r2SCAN + SOC predicts that SrNb$_2$O$_4$ [Pbcm] has an intrinsic S at T = 900 K (DOS scattering model) of 607 μV K⁻¹. PET-OMat-S (machine-learned potential) gives BaLuCuS$_2$Se [Cmcm] (remark: without LO-TO splitting) a top zone-centre optical mode of 267 cm⁻¹. r2SCAN meta-GGA predicts that CaSiTeO6 [P312] has an elastic stiffness constant C$_{11}$ of 322 GPa, an elastic stiffness constant C$_{12}$ of 127 GPa, an elastic stiffness constant C$_{13}$ of 58.9 GPa, an elastic stiffness constant C$_{33}$ of 147 GPa, an elastic stiffness constant C$_{44}$ of 52.7 GPa and an elastic stiffness constant C$_{15}$ of -19.2 GPa. r2SCAN+rVV10 with HSE06 band edges predicts that Ir(111)/ilmenite-structured ZnTiO$_3$(0001) has an n-type barrier height of 2.45 eV. r2SCAN+rVV10 predicts that a Nb$_2$SiSe$_4$(001) slab [P2$_1$/c] (top layer 2 Se, then Nb$_2$Si) has a calculated forbidden gap width at the crystal surface of 0.23 eV. r2SCAN meta-GGA predicts that SrCaLaBiO$_6$ [Pc] has a K/G of 2.09, a longitudinal sound velocity v$_L$ of 5.53 km s⁻¹, a speed of sound (transverse waves) of 2.99 km s⁻¹, an average sound velocity of 3.34 km s⁻¹, a Debye temperature θ$_D$ of 404 K and a lower limit of lattice thermal conductivity of 1.1 W/m·K. r2SCAN meta-GGA predicts that a Ti$_3$ON$_3$(310) slab [I-43m] has an E$_{surf}$ of 1.39 J/m2. r2SCAN meta-GGA gives Sr$_6$CuAg [P-31c] a Cu NQCC (absolute value) of 1.94 MHz, a highest ν$_{NQR}$(Cu) of 0.968 MHz, an EFG V$_{zz}$ (Ag) of 0.95 ×10²¹ V/m² and an EFG asymmetry (Ag) of 0.00. r2SCAN meta-GGA predicts that Sr$_2$AuGe$_2$ [C2/m] has an elastic stiffness constant C$_{11}$ of 76.4 GPa, an elastic stiffness constant C$_{12}$ of 34.8 GPa, an elastic stiffness constant C$_{13}$ of 22.1 GPa, an elastic stiffness constant C$_{22}$ of 100 GPa, an elastic stiffness constant C$_{23}$ of 39.3 GPa and an elastic stiffness constant C$_{33}$ of 83.6 GPa. r2SCAN+rVV10 predicts that SrCa$_2$F [Fd-3m] has an ω$_p$ of 2.69 eV, an rms electron group velocity at E$_F$ of 4.94 ×10⁵ m/s and a resistivity–mean free path product (ρλ) of 35.9 ×10⁻¹⁶ Ω m². MACE-MPA-0 (machine-learned potential) gives CaZnIn [P-62m] an E$_f$ of -0.30 eV/atom. r2SCAN meta-GGA gives Zr$_4$InC$_2$As [P-6m2] a DOS-weighted average of E − E$_F$ over occupied C 2p states of -3.02 eV, an As 4s electron count per atom (filled states) of 1.5, a DOS-weighted average of E − E$_F$ over occupied As 4s states of -10.83 eV, an As 4p electron count per atom (filled states) of 3.7 and a DOS-weighted average of E − E$_F$ over occupied As 4p states of -2.81 eV. r2SCAN meta-GGA gives indium monosulfide (InS) [Pnnm] a theoretical density of 4.45 g/cc, an energy above the lowest-energy combination of other phases of -42 meV per atom and an E$_{coh}$ per atom of 3.38 eV/atom. Experiment gives InS (Pnnm) a density of 5.2 g/cm³ (orthorhombic, 298 K). vdW-DF gives an Al substitutional on Mn in sodium manganese trichloride (NaMnCl$_3$) [R-3] (1 in 6) a net μ$_{spin}$ per cell of 24 μB and a highest spin magnetic moment among all atomic sites of 4.433 μB. r2SCAN meta-GGA predicts that an Y substitutional on Hf complexed with a B substitutional on Si in hafnium silicate (HfSiO$_4$) [I4$_1$/amd] has an acceptor level (0/1−) above E$_v$ of 0.42 eV and a double acceptor level (1−/2−) above E$_v$ of 0.90 eV. r2SCAN meta-GGA gives Ta$_3$Si$_4$N$_9$ [P-6m2] a shear modulus of 84 GPa and a Young modulus of 201 GPa.